r2SCAN0 gives Ba$_9$Ca$_{17}$PdO$_{27}$ (#156) (remark: the magnetic order is undecided) a net spin moment of 0.04 Bohr magnetons per atom.
r2SCAN+U+rVV10 gives Mo$_3$N$_2$Cl$_{11}$ (#29) a net spin moment of 0.06 Bohr magnetons per atom.
r²SCAN gives Sc$_{12}$Co$_6$Ga (#204) a net spin moment of 0.05 Bohr magnetons per atom.
r2SCAN+rVV10 gives Al2GeSb2 (Imm2) a net spin moment of 0.00 Bohr magnetons per atom.
r²SCAN predicts that KPdHfF$_7$ (#52) has a net spin moment of 0.00 Bohr magnetons per atom.
r2SCAN+rVV10 gives Sr$_2$PtBi (#225) a net spin moment of 0.00 Bohr magnetons per atom.
r²SCAN predicts that Hf$_3$ZrN$_3$ (#217) has a net spin moment of 0.07 Bohr magnetons per atom.
HSE gives the (001) surface of CrRh2Te4 (C2/m) (11.8 Å film) a net spin moment of 0.48 Bohr magnetons per atom.
HSE predicts that VMoSe$_2$Te$_2$ (#156) has a net spin moment of 0.17 Bohr magnetons per atom.
GGA-PBEsol gives Cr4Ru8BeSn3 (Pm-3m) (remark: not the ground state) a net spin moment of 0.40 Bohr magnetons per atom.
r²SCAN gives AcZrO2N (Pc) a net spin moment of 0.00 Bohr magnetons per atom.
r²SCAN gives V12CuAl3 (Pmmm) a net spin moment of 0.00 Bohr magnetons per atom.